{"compound": "Hg₃S₂Se", "space_group": "Imm2, No. 44", "method": "MACE-MPA-0 (machine-learned potential)", "cell volume V (Z = 2) [Å³]": 340.5}
{"compound": "Ca₂O₅Sc₂", "space_group": "Pbam, No. 55", "method": "r2SCAN meta-GGA", "unit cell volume (Z = 4) [Å³]": 447.5}